Computed values

formula	symmetry	functional	site-resolved spin magnetic moment of Ni [μ_B]
Ni3P	I-4	revPBE	0.00
gamma-Ni31Si12	-	RPBE	0.00